First-principles data

Crystal & Symmetry & Functional & Shear modulus [GPa] & Elastic modulus [GPa] & Negative ratio of transverse to axial strain & ρ_calc [g/cm^3] & Bulk modulus [GPa] & Universal anisotropy factor AU \\
\hline
orthorhombic SnAgY2 & Amm2 & r²SCAN & 38.0 & 96.2 & 0.27 & 6.31 & 67.6 & 0.66 \\